TlNi$_{15}$CrSi$_7$O$_{32}$ in Cm, #8 by r2SCAN+U → unit cell volume (Z = 2) 1082 Å³
Hg$_4$SeTe$_2$S in P1, #1 by DFT-PBEsol → unit-cell volume 492.7 Å³, number of atoms in the cell 16, volume per atom 30.79 Å³
CeZnSbN in P4/nmm by DFT (r2SCAN) → unit cell volume (Z = 2) 162.0 Å³, volume per atom 20.25 Å³
Hf$_2$ZrAg in P4/mmm, #123 by r2SCAN+rVV10 → volume of the conventional unit cell (Z = 1) 83.16 Å³
Cs$_2$BaSrTe$_2$F$_2$ in P4mm, #99 by DFT (r2SCAN) → unit cell volume 265.7 Å³, number of atoms in the cell 8
VAl in Cmmm, #65 by SCAN+rVV10 → unit cell volume 55.71 Å³, number of formula units Z 2
CsScS$_2$ in P6$_3$/mmc, #194 by r2SCAN+rVV10 → unit-cell volume 203.6 Å³, number of atoms in the cell 8
stannite Cu$_2$HgSiTe$_4$ by WC → unit cell volume 448.1 Å³, number of formula units Z 2
n = 3 Ruddlesden–Popper Sr$_4$Ti$_3$O$_{10}$ by r2SCAN+U+rVV10 → cell volume V (34 atoms) 426.7 Å³, volume per atom 12.55 Å³
RuRhAl2 in P4/mmm by DFT-PBE → cell volume V 54.06 Å³, number of formula units Z 1, volume per atom 13.51 Å³
Os$_2$P$_2$NF in Pc, #7 by DFT-PBE → unit cell volume 159.6 Å³, number of formula units Z 2
BaTe$_4$O$_{12}$ in Im$\bar{3}$, #204 by DFT (r2SCAN) → volume of the conventional unit cell 480.4 Å³, number of atoms in the cell 34, volume per atom 14.13 Å³
Mg$_2$Cd$_2$ZnS$_5$ in Imm2, #44 by DFT-PBEsol → cell volume V 453.2 Å³, number of formula units Z 2
AgAuGa$_2$O$_4$ in P$\bar{6}$m2, #187 by DFT-PBEsol → cell volume V 95.52 Å³, number of formula units Z 1
SiTe (silicon monotelluride) in P6$_3$mc, #186 by rev-vdW-DF2 → unit-cell volume (Z = 2) 127.2 Å³, volume per atom 31.80 Å³
Ca4CdO5 in C2/m by DFT (r2SCAN) → unit cell volume (20 atoms) 271.8 Å³